Simulation summary

When SnWMo2O8 (space group C2/m, no. 12) is calculated with r²SCAN, the density is 7.62 g/cm³, the energy above competing phases is 25 meV/atom and the cohesive energy is 5.81 eV/atom.

We ran r²SCAN on BaSr2ZnSb2O (space group I4mm, no. 107) and found that its density is 4.711 g/cm³, its mean distance to the nearest neighbour is 2.735 Å, its lattice constant a is 4.860 Å, its lattice constant c is 19.03 Å and its mean distance from the Zn site to its first shell of neighbours is 2.008 Å.

When Pb2TiO5 (space group Aea2, no. 41) is calculated with r2SCAN+rVV10, the density is 8.33 g/cm³, the energy above competing phases is 75 meV/atom and the cohesive energy is 5.11 eV/atom.

When Sr4CoHfO8 (space group Cmmm, no. 65) is calculated with r2SCAN+U, the density is 6.19 g/cm³.

We ran r²SCAN on Tm3Au3Sb4 (space group I-43d, no. 220) and found that its density is 11.16 g/cm³ and its energy above competing phases is -34 meV/atom.

We ran r2SCAN+rVV10 on Ba2Sc2O5 (space group Ima2, no. 46) and found that its density is 5.08 g/cm³, its energy above competing phases is 41 meV/atom and its cohesive energy is 6.48 eV/atom.

We ran r²SCAN on Pd3S (space group Cmcm, no. 63) and found that its density is 9.24 g/cm³, its energy above competing phases is -5 meV/atom, its cohesive energy is 4.08 eV/atom and its states at Fermi level is 0.25 per eV per atom. When Pd3S (orthorhombic high-temperature phase, Ama2) is measured, the density is 9.57 g/cm³ (quenched, X-ray).

We ran r²SCAN on Na6CrO4(O2)2 (space group P31m, no. 157) and found that its density is 2.77 g/cm³, its energy above competing phases is 34 meV/atom and its cohesive energy is 3.75 eV/atom.